| Formula | Space group | Functional | Result |
|---|---|---|---|
| InGa4SbP4 | Cm | r²SCAN | cell volume V 456.8 Å³; number of formula units Z 2; volume per atom 22.84 Å³ |
| trigonal Hf-Nb-Ir compound HfNb₂Ir₉ | P-3m1 | LDA | cell volume V 174.5 Å³; number of formula units Z 1 |
| monoclinic Pt-Al compound Pt₈Al | C2/m | r²SCAN | cell volume V 270.9 Å³; number of atoms in the cell 18 |
| Ti3RuCd2 | P4/mmm | vdW-DF | cell volume V 108.9 Å³; number of formula units Z 1 |
| Ni4SiGeO8 | F-43m | CHGNet 0.3.0 (machine-learned potential) | cell volume V (56 atoms) 558.1 Å³ |
| chalcopyrite CdSnP2 | I-42d | r2SCANh | cell volume V (Z = 4) 405.6 Å³ |
| hexagonal BiSeCl | P6₃mc | r2SCAN+D3(BJ) | cell volume V (Z = 2) 178.7 Å³ |
| orthorhombic Mo-Ir-Pt compound Mo₂Ir₅Pt | Amm2 | LDA | cell volume V 225.4 Å³; number of formula units Z 2 |
| Mo | Im-3m | LAK | cell volume V (2 atoms) 32.65 Å³ |
| ZrSn2PtS8 | C2/m | GGA-PBEsol | cell volume V 532.9 Å³; number of formula units Z 2 |
| monoclinic Sr₂YScAg₂S₂Se₄ | C2/m | GGA-PBEsol | cell volume V (24 atoms) 548.0 Å³ |
| tetragonal barium tungsten carbide (BaWC₂) | P4/nmm | r2SCAN+rVV10 | cell volume V (Z = 2) 140.6 Å³ |